{"compound": "Ca2VO4", "space_group": "Pbam, #55", "method": "r²SCAN+DMFT at 600 K with no U on the anions", "photon energy at α = 5 × 10⁴ cm⁻¹ for an insulator in DMFT [eV]": 3.3, "α_sol (200 nm film, DMFT) [%]": 12, "α(633 nm) from DMFT [per μm]": 1.7, "DMFT reflectance at 633 nm [%]": 15}